Simulation summary

crystal  space group  system  functional  Tr(κ<sub>ph</sub>)/3 at T = 300 K from the phonon Boltzmann equation at the r2SCAN level, with one atomic species assigned a different mass [W/(m K)]  lattice thermal conductivity along the most conductive direction at 300 K (BTE, r2SCAN, atomic mass of one element changed) [W/(m K)]  κ<sub>lat</sub> along the lowest-conductivity axis (T = 300 K, BTE, r²SCAN, mass of one atomic species changed) [W/(m K)]  ratio of maximum to minimum directional lattice thermal conductivity at 300 K from the Boltzmann transport equation with r2SCAN and an altered atomic mass for one element  mean phonon thermal conductivity of the isotopically pure crystal at 300 K from the Boltzmann transport equation in r2SCAN, with the mass of one element altered [W/(m K)]  average frequency-normalised phonon broadening at 300 K from Boltzmann transport in r2SCAN with a modified mass for one element [%]
Mg2SnGeP4  I-4  temperature: 300, mass of: Mg, mass: 112.4  Boltzmann equation in r2SCAN, with Mg's mass set to 112.4  18.89  18.92  18.87  1.00  20.98  0.61